Computed values

| Compound | Space group | Method | Result |
|---|---|---|---|
| Cd3SnS4 | P4/mmm | r²SCAN | volume of the conventional unit cell 170.3 Å³; number of atoms in the cell 8 |
| Fe4Mn | No. 69 | r²SCAN | cell volume (Z = 4) 242.0 Å³; volume per atom 12.10 Å³ |
| NbPtSi | No. 186 | optB88-vdW | unit cell volume (Z = 2) 95.23 Å³; volume per atom 15.87 Å³ |
| Cd2SeTe | P3m1 | r²SCAN | cell volume V (8 atoms) 255.9 Å³ |
| AgHfTi | No. 129 | r²SCAN | cell volume V (6 atoms) 112.1 Å³ |
| AsBrCa2 | No. 166 | HSEsol | cell volume (hexagonal axes) 331.7 Å³; number of atoms in the cell 12 |
| wurtzite InN | P63mc | revPBE+D3(BJ) | volume of the conventional unit cell 63.54 Å³; number of formula units Z 2; volume per atom 15.88 Å³ |
| BaBi4NiO36PbSi12Ti | No. 143 | r²SCAN | unit cell volume (56 atoms) 741.4 Å³ |
| AlGaI6O18 | No. 143 | SevenNet-l3i5 (machine-learned potential) | conventional cell volume 393.4 Å³; number of formula units Z 1 |
| InGaMgO4 | R3m | PBE | cell volume (hexagonal axes, Z = 3) 258.3 Å³; volume per atom 12.30 Å³ |
| HfNiSi2 | No. 129 | r²SCAN | unit-cell volume 118.0 Å³; number of atoms in the cell 8; volume per atom 14.75 Å³ |
| Co3Pd2 | C2/m | MACE-MPA-0 (machine-learned potential) | conventional cell volume (10 atoms) 129.8 Å³ |
| pyrochlore O7Ti2Y2 | No. 227 | r2SCAN+D4 | volume of the unit cell 1023 Å³; number of atoms in the cell 88 |
| NaW2Si5P7 | P2/m | r²SCAN | cell volume (30 atoms) 581.7 Å³ |
| Al2O2Y5 | No. 74 | r²SCAN | unit-cell volume 821.9 Å³; number of atoms in the cell 36; volume per atom 22.83 Å³ |
| Ca4GaIr | No. 15 | r²SCAN | unit cell volume 679.9 Å³; number of formula units Z 4; volume per atom 28.33 Å³ |